| Compound | Space group | Method | Result |
|---|---|---|---|
| CGe₂V₂Y₂ | I4/mmm, no. 139 | r2SCAN | distance to the convex hull 7 meV atom⁻¹; E_coh per atom 5.50 eV per atom; density of states at the Fermi level 0.55 per eV per atom; band value of the electronic specific heat coefficient 9.10 mJ/(mol K²); ρ 5.90 g/cm³ |
| AgAu₅Sb | P4/mmm, no. 123 | r2SCAN | distance to the convex hull 80 meV atom⁻¹; E_coh per atom 3.19 eV per atom; density of states at the Fermi level 0.39 per eV per atom; band value of the electronic specific heat coefficient 6.44 mJ/(mol K²); ρ 14.67 g/cm³; DFT+SOC formation energy 0.038 eV per atom |
| Ba₂Bi₆Pd | P-3m1, no. 164 | r2SCAN+rVV10 | distance to the convex hull 78 meV atom⁻¹; E_coh per atom 3.23 eV per atom; density of states at the Fermi level 0.76 per eV per atom; band value of the electronic specific heat coefficient 16.02 mJ/(mol K²); ρ 9.48 g/cm³; DFT+SOC formation energy -0.563 eV per atom |
| Ge₄Mg₂Pt₄Sr | I-42m, no. 121 | r2SCAN | distance to the convex hull 36 meV atom⁻¹; E_coh per atom 4.66 eV per atom; density of states at the Fermi level 0.32 per eV per atom; band value of the electronic specific heat coefficient 8.4 mJ/(mol K²); ρ 9.31 g/cm³; DFT+SOC formation energy -0.692 eV per atom |
| GaPtY | Pnma, no. 62 | r2SCAN | distance to the convex hull 0.0 meV atom⁻¹; E_coh per atom 5.42 eV per atom; density of states at the Fermi level 0.52 per eV per atom; band value of the electronic specific heat coefficient 3.69 mJ/(mol K²); ρ 10.07 g/cm³; DFT+SOC formation energy -1.196 eV per atom |
| Ga₃SnY₄ | Pmm2, no. 25 | r2SCAN | distance to the convex hull 10 meV atom⁻¹; E_coh per atom 4.32 eV per atom; density of states at the Fermi level 0.55 per eV per atom; band value of the electronic specific heat coefficient 10.32 mJ/(mol K²); ρ 5.72 g/cm³; DFT+SOC formation energy -0.792 eV per atom |
| Au₅La₄Y | P4/mmm, no. 123 | r2SCAN | distance to the convex hull 65 meV atom⁻¹; E_coh per atom 4.54 eV per atom; density of states at the Fermi level 0.72 per eV per atom; band value of the electronic specific heat coefficient 17.0 mJ/(mol K²); ρ 10.39 g/cm³; DFT+SOC formation energy -0.867 eV per atom |
| CuMgY | Cmcm, no. 63 | r2SCAN | distance to the convex hull 22 meV atom⁻¹; E_coh per atom 3.42 eV per atom; density of states at the Fermi level 0.66 per eV per atom; band value of the electronic specific heat coefficient 4.68 mJ/(mol K²); ρ 4.61 g/cm³ |
| Hg₄In₃Li₄ | P2/m, no. 10 | r2SCAN | distance to the convex hull 11 meV atom⁻¹; E_coh per atom 1.69 eV per atom; density of states at the Fermi level 0.32 per eV per atom; band value of the electronic specific heat coefficient 8.2 mJ/(mol K²); ρ 8.57 g/cm³; DFT+SOC formation energy -0.320 eV per atom |
| Tl2Sn3Se6 | C2/m | r2SCAN+rVV10 | distance to the convex hull 43 meV atom⁻¹; E_coh per atom 3.27 eV per atom; density of states at the Fermi level 0.53 per eV per atom; band value of the electronic specific heat coefficient 13.9 mJ/(mol K²); ρ 6.58 g/cm³; DFT+SOC formation energy -0.402 eV per atom |
| ZnIn2GaSn2 | Ibam | r2SCAN | distance to the convex hull 126 meV atom⁻¹; E_coh per atom 2.48 eV per atom; density of states at the Fermi level 0.44 per eV per atom; band value of the electronic specific heat coefficient 6.24 mJ/(mol K²); ρ 6.78 g/cm³; DFT+SOC formation energy 0.122 eV per atom |
| CaLaIn2 | P4/mmm | r2SCAN | distance to the convex hull 19 meV atom⁻¹; E_coh per atom 3.31 eV per atom; density of states at the Fermi level 0.52 per eV per atom; band value of the electronic specific heat coefficient 4.92 mJ/(mol K²); ρ 5.65 g/cm³ |